Simulation summary

| formula | space group | theory | result | observed |
|---|---|---|---|---|
| ScNiAl | Cmcm | DFT-r2SCAN | density 4.71 g/cm^3; cohesive energy E_c 4.71 eV/atom; D(E_F) 0.60 per eV per atom | - |
| cubic Lu4Rh7Ge6 | #229 | DFT-PBE | density 10.70 g/cm^3; energy above the lowest-energy combination of other phases -68 meV/atom; cohesive energy E_c 5.58 eV/atom; D(E_F) 0.48 per eV per atom | - |
| orthorhombic ThIn | #63 | DFT-r2SCAN | density 9.49 g/cm^3; energy above the lowest-energy combination of other phases 23 meV/atom; cohesive energy E_c 4.56 eV/atom; D(E_F) 0.78 per eV per atom | - |
| tetragonal TmRh4B4 | #137 | DFT-PBE | density 9.88 g/cm^3; energy above the lowest-energy combination of other phases 9 meV/atom; D(E_F) 0.48 per eV per atom | - |
| orthorhombic Tl3ScF6 | #44 | DFT-r2SCAN | density 6.95 g/cm^3; energy above the lowest-energy combination of other phases 39 meV/atom; cohesive energy E_c 4.38 eV/atom | - |
| tetragonal MgBeS2 | #122 | DFT-r2SCAN | density 2.23 g/cm^3; energy above the lowest-energy combination of other phases 63 meV/atom; cohesive energy E_c 4.24 eV/atom | - |
| orthorhombic Al2CO | #26 | DFT-r2SCAN | density 3.07 g/cm^3; cohesive energy E_c 5.84 eV/atom | Al2CO (wurtzite type, P63mc): density 3.09 g/cm³ (X-ray density, x-ray diffraction) |
| monoclinic Hf2Ti3S2 | #15 | DFT-r2SCAN | density 8.19 g/cm^3; energy above the lowest-energy combination of other phases 100 meV/atom; cohesive energy E_c 5.61 eV/atom; D(E_F) 0.75 per eV per atom | - |
| rhombohedral Pb3SnS4 | #160 | DFT-r2SCAN | density 6.77 g/cm^3; energy above the lowest-energy combination of other phases 14 meV/atom; cohesive energy E_c 3.55 eV/atom | - |
| hexagonal MgGa2 | #191 | DFT-r2SCAN | density 5.02 g/cm^3; cohesive energy E_c 2.55 eV/atom; D(E_F) 0.307 per eV per atom | - |
| tetragonal AuAlGeSe4 | #82 | DFT-r2SCAN | density 5.71 g/cm^3; energy above the lowest-energy combination of other phases 59 meV/atom; cohesive energy E_c 3.47 eV/atom | - |
| Zr3Nb2Si3C | Ama2 | DFT-r2SCAN | density 6.37 g/cm^3; energy above the lowest-energy combination of other phases 79 meV/atom; cohesive energy E_c 6.59 eV/atom; D(E_F) 0.25 per eV per atom | - |
| monoclinic Sr2(CO3)(SO3) | #6 | DFT-r2SCAN | density 3.83 g/cm^3; cohesive energy E_c 5.51 eV/atom | - |
| Li2Mn(OH)6 | P31c | r2SCAN+rVV10 | density 2.73 g/cm^3; energy above the lowest-energy combination of other phases 48 meV/atom; cohesive energy E_c 4.03 eV/atom | - |
| monoclinic Ba(N3)Cl | #11 | r2SCAN+rVV10 | density 3.76 g/cm^3; energy above the lowest-energy combination of other phases 6 meV/atom; cohesive energy E_c 4.73 eV/atom | - |
| cubic BaFeO3 | - | r2SCAN+U | density 6.44 g/cm^3; D(E_F) 0.171 per eV per atom | BaFeO3 (perovskite type): density 6.303 g/cm³ (X-ray cell volume) |
| PbZrO4 | I41/a | DFT-r2SCAN | density 8.24 g/cm^3; energy above the lowest-energy combination of other phases 47 meV/atom; cohesive energy E_c 5.62 eV/atom | - |
| orthorhombic La2Pt2Sn | #71 | DFT-r2SCAN | density 10.72 g/cm^3; energy above the lowest-energy combination of other phases 40 meV/atom; cohesive energy E_c 5.66 eV/atom; D(E_F) 0.33 per eV per atom | - |
| tetragonal SrO2 | #139 | DFT-r2SCAN | density 4.76 g/cm^3; energy above the lowest-energy combination of other phases 10 meV/atom | density 4.7 g/cm³ (tetragonal) |
| K4Li2HgS4 | I4/mmm | r2SCAN+rVV10 | density 2.84 g/cm^3; cohesive energy E_c 3.04 eV/atom | - |
| cubic ScAu | #221 | DFT-PBE | density 10.17 g/cm^3; energy above the lowest-energy combination of other phases -69 meV/atom; cohesive energy E_c 4.40 eV/atom; D(E_F) 0.74 per eV per atom | - |
| hexagonal BaRh3Pb2 | #183 | DFT-r2SCAN | density 10.68 g/cm^3; energy above the lowest-energy combination of other phases 29 meV/atom; cohesive energy E_c 4.31 eV/atom; D(E_F) 0.44 per eV per atom | - |
| tetragonal GdPt4Cd2 | #139 | DFT-r2SCAN | density 14.90 g/cm^3; cohesive energy E_c 4.74 eV/atom; D(E_F) 0.45 per eV per atom | - |
| RhIrBeAl | I4/mmm | DFT-r2SCAN | density 11.36 g/cm^3; cohesive energy E_c 5.86 eV/atom; D(E_F) 0.21 per eV per atom | - |